At the PBE+U level, BaNiV2O7 in Pmmn shows a cell volume (22 atoms) of 334.0 Å³.
At the SevenNet-0 (machine-learned potential) level, Sr2ZrNbO6 in P4/mmm shows a cell volume (Z = 1) of 142.6 Å³ and a volume per atom of 14.26 Å³.